DFT results

Formula & Symmetry & Theory & Result \\
\hline
Cu$_{2}$NiSiO$_{5}$ & C2/m & r2SCAN+U & cell volume V (Z = 4) 404.6 Å³ \\
TiMo$_{8}$ & I4/mmm & r2SCAN meta-GGA & unit cell volume (Z = 2) 281.3 Å³ \\